Calculated properties

[r2SCAN] PdAu2Ag5 in Pbam: a = 5.733 Å, b = 11.45 Å, c-axis length = 4.136 Å
[r2SCAN] LiNbO3-type magnesium metatitanate in R3c, No. 161, copper on the magnesium site (CuMg), 1 out of 8: a = 5.069 Å, c-axis length = 13.74 Å, average of the 6 shortest interatomic distances from the doping site = 2.098 Å, lattice volume change on a per-atom basis = 0.034 %